First-principles data

1. Ra3Fe2AmO9 in P-3m1: r²SCAN+U shifted to the HSE06 gap refractive index extrapolated to infinite wavelength 2.41, electronic dielectric constant 5.79, refractive index at a wavelength of 589 nm 2.42, zero-frequency electronic birefringence Δn(0) 0.001, birefringence (λ = 589 nm) 0.511, photon energy at which the direct absorption coefficient reaches 1 μm⁻¹ 1.89 eV
2. YbCl2 in Pbca: r²SCAN shifted to the HSE06 gap refractive index extrapolated to infinite wavelength 1.84, electronic dielectric constant 3.37, refractive index at a wavelength of 589 nm 1.88, zero-frequency electronic birefringence Δn(0) 0.008, birefringence (λ = 589 nm) 0.009, Abbe number V_d 23
3. rhombohedral Bi2SnSe4 in R-3m: r²SCAN+rVV10 shifted to the HSE06 gap refractive index extrapolated to infinite wavelength 4.45, electronic dielectric constant 19.8, refractive index at a wavelength of 589 nm 5.48, zero-frequency electronic birefringence Δn(0) 0.168, birefringence (λ = 589 nm) 0.394, photon energy at which the direct absorption coefficient reaches 1 μm⁻¹ 1.13 eV
4. CaLaO(BO3) in Pnma: r²SCAN shifted to the HSE06 gap refractive index extrapolated to infinite wavelength 1.76, electronic dielectric constant 3.10, refractive index at a wavelength of 589 nm 1.78, zero-frequency electronic birefringence Δn(0) 0.020, birefringence (λ = 589 nm) 0.021, Abbe number V_d 51
5. orthorhombic Bi5O7Br in Cmce: r²SCAN shifted to the HSE06 gap + spin-orbit coupling refractive index extrapolated to infinite wavelength 2.30, electronic dielectric constant 5.27, refractive index at a wavelength of 589 nm 2.40, zero-frequency electronic birefringence Δn(0) 0.037, birefringence (λ = 589 nm) 0.042, Abbe number V_d 16
6. SrCa2MoN4 in Pbca: r²SCAN shifted to the HSE06 gap refractive index extrapolated to infinite wavelength 2.33, electronic dielectric constant 5.43, refractive index at a wavelength of 589 nm 2.46, zero-frequency electronic birefringence Δn(0) 0.026, birefringence (λ = 589 nm) 0.030, Abbe number V_d 14
7. monoclinic Cu2SiS3: r²SCAN shifted to the HSE06 gap refractive index extrapolated to infinite wavelength 2.67, electronic dielectric constant 7.15, refractive index at a wavelength of 589 nm 2.90, zero-frequency electronic birefringence Δn(0) 0.041, birefringence (λ = 589 nm) 0.115, photon energy at which the direct absorption coefficient reaches 1 μm⁻¹ 2.58 eV
8. rhombohedral FeSn3(PO4)6 in R3: r²SCAN+U shifted to the HSE06 gap refractive index extrapolated to infinite wavelength 2.30, electronic dielectric constant 5.27, refractive index at a wavelength of 589 nm 0.86, zero-frequency electronic birefringence Δn(0) 0.365, birefringence (λ = 589 nm) 0.891, photon energy at which the direct absorption coefficient reaches 1 μm⁻¹ 1.10 eV